compound & symmetry & theory & theoretical direct band gap [eV] & theoretical E$_{g}$^SOC [eV] \\
\hline
Ba$_{2}$MnTaO$_{6}$ & I4/mmm, tetragonal & r²SCAN+U & 1.35 & 1.04 \\